Simulation summary

## TeSe2 in P-3m1
r2SCAN+rVV10 results
shear modulus of elasticity: 19.0 GPa
Young's modulus (Y): 47.2 GPa
Poisson's ratio σ: 0.24
density: 5.76 g/cm^3
modulus of hydrostatic compression: 26.4 GPa
universal anisotropy: 2.3

## BeCu2O2 in I4/mmm
r2SCAN+U results
shear modulus of elasticity: 26 GPa
Young's modulus (Y): 71 GPa

## MgCu2Au2 in C2/m
r²SCAN results
shear modulus of elasticity: 34.7 GPa
Young's modulus (Y): 95.4 GPa
Poisson's ratio σ: 0.37
density: 12 g/cm^3
modulus of hydrostatic compression: 125 GPa
universal anisotropy: 2.4

## Ca4MgB3N6 in Im-3m
r²SCAN results
shear modulus of elasticity: 43.3 GPa
Young's modulus (Y): 113 GPa
Poisson's ratio σ: 0.31
density: 2.78 g/cm^3
modulus of hydrostatic compression: 98.5 GPa
universal anisotropy: 0.11

## Mn2CaP2 in P-3m1
r²SCAN results
shear modulus of elasticity: 46.5 GPa
Young's modulus (Y): 113 GPa
Poisson's ratio σ: 0.21
density: 3.62 g/cm^3
modulus of hydrostatic compression: 64.5 GPa
universal anisotropy: 0.11

## Zn2AuCo in P4/mmm
r²SCAN results
shear modulus of elasticity: 45.6 GPa
Young's modulus (Y): 123 GPa
Poisson's ratio σ: 0.35
density: 11.7 g/cm^3
modulus of hydrostatic compression: 134 GPa
universal anisotropy: 2.9

## CuGeAsTe in R3m
r2SCAN+rVV10 results
shear modulus of elasticity: 21.3 GPa
Young's modulus (Y): 57.7 GPa
Poisson's ratio σ: 0.35
density: 5.81 g/cm^3
modulus of hydrostatic compression: 65.7 GPa
universal anisotropy: 1.5

## ZnRh4Sc3 in R-3m
r²SCAN results
shear modulus of elasticity: 65.4 GPa
Young's modulus (Y): 172 GPa
Poisson's ratio σ: 0.32
density: 8.13 g/cm^3
modulus of hydrostatic compression: 157 GPa
universal anisotropy: 0.00